1. Ba6Ag5Zn [Cmmm]: r²SCAN heat of formation -0.21 eV/atom
2. P3TeO9 [Cc]: r²SCAN Te spin moment magnitude (with SOC) 0.19 Bohr magnetons, net spin moment with SOC 0.99 μB per formula unit
3. low quartz (SiO2), tin at the silicon position next to fluorine at the oxygen position (SnSi–FO): HSE (remark: the host may rearrange around F_O(0)) binding energy of the complex for neutral defects (energy cost of separating the pair) 2.27 eV
4. Sc2SnTe4 [C2/m]: r2SCAN+rVV10 Fermi-level density of states g(EF) in the presence of SOC 0.01 per eV per atom